Computed values

r²SCAN+U gives Zn2TaMoO6 (P21/m) a Zn 3d orbital occupancy per atom of 9.9, an occupied Zn 3d band centre relative to the VBM of -5.89 eV, a Ta 5d orbital occupancy per atom of 2.4, an occupied Ta 5d band centre relative to the VBM of -5.33 eV, a Mo 4d orbital occupancy per atom of 4.1 and an occupied Mo 4d band centre relative to the VBM of -2.56 eV.
r2SCAN meta-GGA gives IrNi2Zr (P4/mmm, tetragonal) a Zr 4d orbital occupancy per atom of 3.2, a mean energy of the filled zirconium 4d states measured from the Fermi level of -3.20 eV, a Ni 3d orbital occupancy per atom of 8.8, a mean energy of the filled nickel 3d states measured from the Fermi level of -1.88 eV, an Ir 5d orbital occupancy per atom of 8.1 and a mean energy of the filled iridium 5d states measured from the Fermi level of -3.01 eV.
r²SCAN+U+rVV10 predicts that Sn2MnF6 (C2/c, monoclinic) has a Mn 3d orbital occupancy per atom of 5.1, an occupied Mn 3d band centre relative to the VBM of -2.03 eV, a Sn 5s orbital occupancy per atom of 1.8, an occupied Sn 5s band centre relative to the VBM of -3.43 eV, a Sn 5p orbital occupancy per atom of 0.8 and an occupied Sn 5p band centre relative to the VBM of -3.87 eV.
r2SCAN meta-GGA predicts that BaNiGa6 (P4/mmm) has a Ba 5p orbital occupancy per atom of 5.9, a mean energy of the filled barium 5p states measured from the Fermi level of -13.40 eV, a Ni 3d orbital occupancy per atom of 8.9, a mean energy of the filled nickel 3d states measured from the Fermi level of -1.90 eV, a Ga 4s orbital occupancy per atom of 1.1 and a mean energy of the filled gallium 4s states measured from the Fermi level of -6.50 eV.
r2SCAN meta-GGA gives Ru5Nb2Ge (Pbam, orthorhombic) a Nb 4d orbital occupancy per atom of 4.0, a mean energy of the filled niobium 4d states measured from the Fermi level of -3.08 eV, a Ru 4d orbital occupancy per atom of 7.3, a mean energy of the filled ruthenium 4d states measured from the Fermi level of -2.62 eV, a Ge 4s orbital occupancy per atom of 1.3 and a mean energy of the filled germanium 4s states measured from the Fermi level of -9.72 eV.
r2SCAN meta-GGA predicts that MnZr2S4 (C2/m) has a Mn 3d orbital occupancy per atom of 5.4, a mean energy of the filled manganese 3d states measured from the Fermi level of -3.62 eV, a Zr 4d orbital occupancy per atom of 2.9, a S 3p orbital occupancy per atom of 4.7 and a mean energy of the filled sulfur 3p states measured from the Fermi level of -4.52 eV.
r2SCAN meta-GGA predicts that SrLaAu2 (Amm2) has a La 5d orbital occupancy per atom of 2.3, a mean energy of the filled lanthanum 5d states measured from the Fermi level of -2.15 eV, a La 4f orbital occupancy per atom of 0.2, a mean energy of the filled lanthanum 4f states measured from the Fermi level of -2.32 eV, an Au 5d orbital occupancy per atom of 9.7 and a mean energy of the filled gold 5d states measured from the Fermi level of -4.84 eV.
r2SCAN meta-GGA predicts that Ga4CuIr3Sr2 (P-4m2, tetragonal) has an Ir 5d orbital occupancy per atom of 8.3, a mean energy of the filled iridium 5d states measured from the Fermi level of -2.48 eV, a Cu 3d orbital occupancy per atom of 9.7, a mean energy of the filled copper 3d states measured from the Fermi level of -3.35 eV, a Ga 4s orbital occupancy per atom of 1.3 and a mean energy of the filled gallium 4s states measured from the Fermi level of -6.87 eV.
r2SCAN meta-GGA predicts that RbNaNiAs2 (Cmcm) has a Rb 4p orbital occupancy per atom of 6.0, an occupied Rb 4p band centre relative to the VBM of -12.44 eV, a Ni 3d orbital occupancy per atom of 8.9, an occupied Ni 3d band centre relative to the VBM of -1.59 eV, an As 4s orbital occupancy per atom of 1.7 and an occupied As 4s band centre relative to the VBM of -11.06 eV.
r²SCAN+rVV10 gives AcKSiSe4 (P21/m, monoclinic) a K 3p orbital occupancy per atom of 6.0, an occupied K 3p band centre relative to the VBM of -13.32 eV, an Ac 6d orbital occupancy per atom of 1.8, an Ac 5f orbital occupancy per atom of 0.4, an occupied Ac 5f band centre relative to the VBM of -1.87 eV and a Si 3p orbital occupancy per atom of 2.3.
r2SCAN meta-GGA predicts that Al7PdLa2 (P-4m2, tetragonal) has a La 5d orbital occupancy per atom of 2.3, a mean energy of the filled lanthanum 5d states measured from the Fermi level of -2.20 eV, a La 4f orbital occupancy per atom of 0.1, a mean energy of the filled lanthanum 4f states measured from the Fermi level of -1.67 eV, a Pd 4d orbital occupancy per atom of 9.3 and a mean energy of the filled palladium 4d states measured from the Fermi level of -3.41 eV.
r²SCAN+U predicts that CaCrC2O6 (P-1, triclinic) has a Cr 3d orbital occupancy per atom of 4.4, an occupied Cr 3d band centre relative to the VBM of -1.68 eV, a C 2p orbital occupancy per atom of 1.4, an occupied C 2p band centre relative to the VBM of -8.53 eV, an O 2p orbital occupancy per atom of 4.8 and an occupied O 2p band centre relative to the VBM of -5.73 eV.
r2SCAN meta-GGA gives RhW3V4 (Pmmm, orthorhombic) a V 3d orbital occupancy per atom of 3.9, a mean energy of the filled vanadium 3d states measured from the Fermi level of -2.08 eV, a W 5d orbital occupancy per atom of 5.1, a mean energy of the filled tungsten 5d states measured from the Fermi level of -2.49 eV, a Rh 4d orbital occupancy per atom of 8.2 and a mean energy of the filled rhodium 4d states measured from the Fermi level of -3.73 eV.
r2SCAN meta-GGA gives RhRu4FeTi2B2 (P2/m, monoclinic) a Ti 3d orbital occupancy per atom of 2.7, a mean energy of the filled titanium 3d states measured from the Fermi level of -2.27 eV, a Fe 3d orbital occupancy per atom of 6.4, a mean energy of the filled iron 3d states measured from the Fermi level of -3.52 eV, a Ru 4d orbital occupancy per atom of 7.3 and a mean energy of the filled ruthenium 4d states measured from the Fermi level of -2.93 eV.
r2SCAN meta-GGA predicts that MnYbGe (P-62m, hexagonal) has an Yb 5d orbital occupancy per atom of 2.0, a mean energy of the filled ytterbium 5d states measured from the Fermi level of -3.34 eV, an Yb 4f orbital occupancy per atom of 13.7, a mean energy of the filled ytterbium 4f states measured from the Fermi level of -0.46 eV, a Mn 3d orbital occupancy per atom of 5.4 and a mean energy of the filled manganese 3d states measured from the Fermi level of -3.42 eV.
r²SCAN+rVV10 gives C11H9F2NO3 (P21, monoclinic) a N 2p orbital occupancy per atom of 3.4, an occupied N 2p band centre relative to the VBM of -4.89 eV, a F 2p orbital occupancy per atom of 5.3 and an occupied F 2p band centre relative to the VBM of -5.45 eV.
r2SCAN meta-GGA predicts that Cu2SiS3 (Imm2, orthorhombic) has a Cu 3d orbital occupancy per atom of 9.8, an occupied Cu 3d band centre relative to the VBM of -2.25 eV, a Si 3p orbital occupancy per atom of 2.2, a S 3p orbital occupancy per atom of 4.8 and an occupied S 3p band centre relative to the VBM of -4.90 eV.
r2SCAN meta-GGA gives Ga3Ag4MgCa2 (P-4m2, tetragonal) an Ag 4d orbital occupancy per atom of 9.8, a mean energy of the filled silver 4d states measured from the Fermi level of -5.34 eV, a Ga 4s orbital occupancy per atom of 1.5, a mean energy of the filled gallium 4s states measured from the Fermi level of -6.34 eV, a Ga 4p orbital occupancy per atom of 2.9 and a mean energy of the filled gallium 4p states measured from the Fermi level of -2.35 eV.
r2SCAN meta-GGA predicts that In4AgRh5 (P4/mmm, tetragonal) has a Rh 4d orbital occupancy per atom of 8.5, a mean energy of the filled rhodium 4d states measured from the Fermi level of -2.18 eV, an Ag 4d orbital occupancy per atom of 9.8, a mean energy of the filled silver 4d states measured from the Fermi level of -4.17 eV, an In 5s orbital occupancy per atom of 1.0 and a mean energy of the filled indium 5s states measured from the Fermi level of -6.76 eV.
r²SCAN+rVV10 predicts that C12H24INaO6 (R-3, rhombohedral) has an I 5p orbital occupancy per atom of 5.8 and an occupied I 5p band centre relative to the VBM of -0.07 eV.
r2SCAN meta-GGA predicts that RhNiCeSi2 (P4/nmm, tetragonal) has a Ce 5d orbital occupancy per atom of 2.5, a mean energy of the filled cerium 5d states measured from the Fermi level of -2.96 eV, a Ce 4f orbital occupancy per atom of 1.1, a mean energy of the filled cerium 4f states measured from the Fermi level of -0.63 eV, a Ni 3d orbital occupancy per atom of 8.8 and a mean energy of the filled nickel 3d states measured from the Fermi level of -2.50 eV.
r2SCAN meta-GGA gives NdSbO4 (P21/c, monoclinic) a Nd 5d orbital occupancy per atom of 1.1, an occupied Nd 5d band centre relative to the VBM of -2.18 eV, a Sb 5s orbital occupancy per atom of 0.7, an occupied Sb 5s band centre relative to the VBM of -7.76 eV, a Sb 5p orbital occupancy per atom of 1.1 and an occupied Sb 5p band centre relative to the VBM of -4.28 eV.
r2SCAN meta-GGA gives InPd3Ba4 (Pmm2, orthorhombic) an In 5p orbital occupancy per atom of 2.8 and a mean energy of the filled indium 5p states measured from the Fermi level of -1.39 eV.
r2SCAN meta-GGA gives YBiCu2O2S2 (P4mm) an Y 4d orbital occupancy per atom of 1.3, an occupied Y 4d band centre relative to the VBM of -4.43 eV, a Bi 6s orbital occupancy per atom of 1.8, an occupied Bi 6s band centre relative to the VBM of -9.80 eV, a Bi 6p orbital occupancy per atom of 1.4 and an occupied Bi 6p band centre relative to the VBM of -5.17 eV.